DFT results

With r2SCAN shifted to the HSE06 gap, we obtain for monoclinic LiTlZnF4 (space group P21/m) a RI (long-wavelength limit) of 1.66, a high-frequency dielectric constant ε_∞ of 2.77, a n(589 nm) of 1.69, a Δn(λ → ∞) of 0.026, a birefringence (λ = 589 nm) of 0.030 and an Abbe coefficient of 32.

With r2SCAN shifted to the HSE06 gap, we obtain for orthorhombic tin(II) carbonate (space group Pnma) a RI (long-wavelength limit) of 1.97, a high-frequency dielectric constant ε_∞ of 3.86, a n(589 nm) of 2.03, a Δn(λ → ∞) of 0.179, a birefringence (λ = 589 nm) of 0.177 and an Abbe coefficient of 20.

Calculations on triclinic RbHg2O2 (space group P-1) with r2SCAN shifted to the HSE06 gap yield a RI (long-wavelength limit) of 2.15, a high-frequency dielectric constant ε_∞ of 4.63, a n(589 nm) of 2.31, a Δn(λ → ∞) of 0.256, a birefringence (λ = 589 nm) of 0.358 and an Abbe coefficient of 7.5.

With r2SCAN+U shifted to the HSE06 gap, we obtain for orthorhombic Mn2TeO6 (space group Pbcm) a RI (long-wavelength limit) of 2.47, a high-frequency dielectric constant ε_∞ of 6.09, a n(589 nm) of 3.21, a Δn(λ → ∞) of 0.087, a birefringence (λ = 589 nm) of 0.232 and a direct absorption onset at α = 1 μm⁻¹ of 1.97 eV.

Calculations on triclinic C32H34Cl4O6W2 (space group P-1) with r2SCAN+rVV10 shifted to the HSE06 gap yield a RI (long-wavelength limit) of 1.89, a high-frequency dielectric constant ε_∞ of 3.57, a n(589 nm) of 2.00, a Δn(λ → ∞) of 0.268, a birefringence (λ = 589 nm) of 0.412 and an Abbe coefficient of 8.0.

With r2SCAN+rVV10 shifted to the HSE06 gap, we obtain for Ba2Cd2As2O (space group P63/mmc) a RI (long-wavelength limit) of 3.04, a high-frequency dielectric constant ε_∞ of 9.21, a n(589 nm) of 3.45, a Δn(λ → ∞) of 0.544, a birefringence (λ = 589 nm) of 0.709 and a direct absorption onset at α = 1 μm⁻¹ of 1.05 eV.

With r2SCAN+rVV10 shifted to the HSE06 gap, we obtain for monoclinic RbAsSe2 (space group C2/c) a RI (long-wavelength limit) of 2.36, a high-frequency dielectric constant ε_∞ of 5.57, a n(589 nm) of 2.63, a Δn(λ → ∞) of 0.102, a birefringence (λ = 589 nm) of 0.178 and a direct absorption onset at α = 1 μm⁻¹ of 2.53 eV.

With r2SCAN shifted to the HSE06 gap, we obtain for MgZnNI (space group Pnma) a RI (long-wavelength limit) of 2.19, a high-frequency dielectric constant ε_∞ of 4.79, a n(589 nm) of 2.27, a Δn(λ → ∞) of 0.169, a birefringence (λ = 589 nm) of 0.189 and an Abbe coefficient of 19.

Calculations on ScTc2O8Cl (space group P-3m1) with r2SCAN shifted to the HSE06 gap yield a RI (long-wavelength limit) of 2.16, a high-frequency dielectric constant ε_∞ of 4.68, a n(589 nm) of 2.28, a Δn(λ → ∞) of 0.012, a birefringence (λ = 589 nm) of 0.017 and an Abbe coefficient of 12.

Calculations on monoclinic AcRuO4Br (space group C2/m) with r2SCAN shifted to the HSE06 gap yield a RI (long-wavelength limit) of 2.06, a high-frequency dielectric constant ε_∞ of 4.23, a n(589 nm) of 2.21, a Δn(λ → ∞) of 0.223, a birefringence (λ = 589 nm) of 0.303 and a direct absorption onset at α = 1 μm⁻¹ of 2.30 eV.

With r2SCAN+rVV10 shifted to the HSE06 gap, we obtain for monoclinic Li2B2O4(OH)4 (space group P21/c) a RI (long-wavelength limit) of 1.54, a high-frequency dielectric constant ε_∞ of 2.38, a n(589 nm) of 1.55, a Δn(λ → ∞) of 0.122, a birefringence (λ = 589 nm) of 0.128 and an Abbe coefficient of 78.

With r2SCAN+rVV10 shifted to the HSE06 gap, we obtain for orthorhombic CdIn2Cl4 (space group Pbam) a RI (long-wavelength limit) of 2.15, a high-frequency dielectric constant ε_∞ of 4.63, a n(589 nm) of 2.30, a Δn(λ → ∞) of 0.055, a birefringence (λ = 589 nm) of 0.161 and a direct absorption onset at α = 1 μm⁻¹ of 2.54 eV.

Calculations on triclinic USeCl (space group P-1) with r2SCAN+rVV10 shifted to the HSE06 gap yield a RI (long-wavelength limit) of 2.50, a high-frequency dielectric constant ε_∞ of 6.24, a n(589 nm) of 2.88, a Δn(λ → ∞) of 0.301, a birefringence (λ = 589 nm) of 0.445 and a direct absorption onset at α = 1 μm⁻¹ of 1.73 eV.

Calculations on hexagonal Rb2K3AgP2 (space group P63/mmc) with r2SCAN+rVV10 shifted to the HSE06 gap yield a RI (long-wavelength limit) of 2.39, a high-frequency dielectric constant ε_∞ of 5.70, a n(589 nm) of 3.15, a Δn(λ → ∞) of 0.465, a birefringence (λ = 589 nm) of 1.334 and a direct absorption onset at α = 1 μm⁻¹ of 1.76 eV.

With r2SCAN shifted to the HSE06 gap, we obtain for monoclinic bismuth vanadate (space group C2/c) a RI (long-wavelength limit) of 2.15, a high-frequency dielectric constant ε_∞ of 4.61, a n(589 nm) of 2.22, a Δn(λ → ∞) of 0.181, a birefringence (λ = 589 nm) of 0.195 and an Abbe coefficient of 23. When it is measured, the refractive index is 2.5 (at 671 nm, middle principal value).

With r2SCAN shifted to the HSE06 gap, we obtain for tetragonal perovskite strontium stannate a RI (long-wavelength limit) of 1.92, a high-frequency dielectric constant ε_∞ of 3.68, a n(589 nm) of 1.96, a Δn(λ → ∞) of 0.010, a birefringence (λ = 589 nm) of 0.009 and an Abbe coefficient of 34.

With r2SCAN shifted to the HSE06 gap, we obtain for monoclinic Cs3AlTi2O7 (space group C2/c) a RI (long-wavelength limit) of 1.72, a high-frequency dielectric constant ε_∞ of 2.96, a n(589 nm) of 1.75, a Δn(λ → ∞) of 0.065, a birefringence (λ = 589 nm) of 0.070 and an Abbe coefficient of 40.

With r2SCAN shifted to the HSE06 gap + SOC, we obtain for rhombohedral Rb6PbCl8 (space group R-3) a RI (long-wavelength limit) of 1.67, a high-frequency dielectric constant ε_∞ of 2.79, a n(589 nm) of 1.70, a Δn(λ → ∞) of 0.004, a birefringence (λ = 589 nm) of 0.004 and an Abbe coefficient of 28.

With r2SCAN+rVV10 shifted to the HSE06 gap, we obtain for orthorhombic K2PdP2 (space group Cmcm) a RI (long-wavelength limit) of 2.72, a high-frequency dielectric constant ε_∞ of 7.38, a n(589 nm) of 3.57, a Δn(λ → ∞) of 0.524, a birefringence (λ = 589 nm) of 1.451 and a direct absorption onset at α = 1 μm⁻¹ of 2.20 eV.

Calculations on La2AlN3 (space group C2/c) with r2SCAN shifted to the HSE06 gap yield a RI (long-wavelength limit) of 2.60, a high-frequency dielectric constant ε_∞ of 6.77, a n(589 nm) of 2.78, a Δn(λ → ∞) of 0.098, a birefringence (λ = 589 nm) of 0.139 and a direct absorption onset at α = 1 μm⁻¹ of 2.80 eV.

Calculations on TlCrMo2O8 (space group Pnma) with r2SCAN+U shifted to the HSE06 gap yield a RI (long-wavelength limit) of 2.07, a high-frequency dielectric constant ε_∞ of 4.27, a n(589 nm) of 2.13, a Δn(λ → ∞) of 0.017, a birefringence (λ = 589 nm) of 0.018 and an Abbe coefficient of 25.

Calculations on cubic KBaAmWO6 (space group F-43m) with r2SCAN shifted to the HSE06 gap yield a RI (long-wavelength limit) of 2.23, a high-frequency dielectric constant ε_∞ of 4.96, a n(589 nm) of 2.59, a direct absorption onset at α = 1 μm⁻¹ of 2.23 eV, a calculated onset energy in excess of the band gap E_g of 0.08 eV and a direct absorption onset at α = 10 μm⁻¹ of 2.31 eV.

With r2SCAN+rVV10 shifted to the HSE06 gap, we obtain for RbLiZnPo2 (space group I-4m2) a RI (long-wavelength limit) of 2.66, a high-frequency dielectric constant ε_∞ of 7.08, a n(589 nm) of 3.02, a Δn(λ → ∞) of 0.016, a birefringence (λ = 589 nm) of 0.081 and a direct absorption onset at α = 1 μm⁻¹ of 1.50 eV.

Calculations on NaPbClF2 (space group Cmcm) with r2SCAN shifted to the HSE06 gap yield a RI (long-wavelength limit) of 1.79, a high-frequency dielectric constant ε_∞ of 3.20, a n(589 nm) of 1.83, a Δn(λ → ∞) of 0.047, a birefringence (λ = 589 nm) of 0.055 and an Abbe coefficient of 30.

With r2SCAN shifted to the HSE06 gap, we obtain for CsKFe4S6 (space group Amm2) a RI (long-wavelength limit) of 2.38, a high-frequency dielectric constant ε_∞ of 5.66, a n(589 nm) of 2.70, a Δn(λ → ∞) of 0.431, a birefringence (λ = 589 nm) of 0.626 and a direct absorption onset at α = 1 μm⁻¹ of 2.50 eV.

Calculations on rhombohedral K3Ho3US8 (space group R-3m) with r2SCAN+rVV10 shifted to the HSE06 gap yield a RI (long-wavelength limit) of 2.06, a high-frequency dielectric constant ε_∞ of 4.24, a n(589 nm) of 2.13, a Δn(λ → ∞) of 0.141, a birefringence (λ = 589 nm) of 0.177 and an Abbe coefficient of 18.

Calculations on matlockite-type lead fluoroiodide with r2SCAN shifted to the HSE06 gap + SOC yield a RI (long-wavelength limit) of 2.43, a high-frequency dielectric constant ε_∞ of 5.89, a n(589 nm) of 2.63, a Δn(λ → ∞) of 0.322, a birefringence (λ = 589 nm) of 0.435 and a direct absorption onset at α = 1 μm⁻¹ of 2.86 eV.

With r2SCAN shifted to the HSE06 gap, we obtain for Mg2CoN2 (space group C2/m) a RI (long-wavelength limit) of 2.69, a high-frequency dielectric constant ε_∞ of 7.23, a n(589 nm) of 3.13, a Δn(λ → ∞) of 0.399, a birefringence (λ = 589 nm) of 0.535 and a direct absorption onset at α = 1 μm⁻¹ of 2.37 eV.

With r2SCAN+rVV10 shifted to the HSE06 gap, we obtain for monoclinic C6H4N2O10Zn (space group C2/c) a RI (long-wavelength limit) of 1.91, a high-frequency dielectric constant ε_∞ of 3.65, a n(589 nm) of 2.03, a Δn(λ → ∞) of 0.517, a birefringence (λ = 589 nm) of 0.611 and an Abbe coefficient of 8.4.

Calculations on orthorhombic cesium strontium iodide (space group Cmcm) with r2SCAN shifted to the HSE06 gap + SOC yield a RI (long-wavelength limit) of 1.83, a high-frequency dielectric constant ε_∞ of 3.37, a n(589 nm) of 1.88, a Δn(λ → ∞) of 0.008, a birefringence (λ = 589 nm) of 0.009 and an Abbe coefficient of 26.

With r2SCAN+rVV10 shifted to the HSE06 gap, we obtain for Na3Li3MgBr8 (space group R-3m) a RI (long-wavelength limit) of 1.76, a high-frequency dielectric constant ε_∞ of 3.10, a n(589 nm) of 1.79, a Δn(λ → ∞) of 0.002, a birefringence (λ = 589 nm) of 0.002 and an Abbe coefficient of 38.

Calculations on tetragonal Rb2NpF8 (space group I4/mmm) with r2SCAN shifted to the HSE06 gap yield a RI (long-wavelength limit) of 1.49, a high-frequency dielectric constant ε_∞ of 2.22, a n(589 nm) of 1.51, a Δn(λ → ∞) of 0.018, a birefringence (λ = 589 nm) of 0.022 and an Abbe coefficient of 31.